* Y3ScSb4 (Cmmm): r2SCAN+rVV10 EF-referenced center of mass of the occupied Sb 5p partial DOS -2.32 eV
* In3SbSe2 (I4/mmm): r2SCAN+rVV10 EF-referenced center of mass of the occupied Sb 5p partial DOS -3.10 eV, number of electrons in occupied 4p states per Se atom 4.5, EF-referenced center of mass of the occupied Se 4p partial DOS -3.64 eV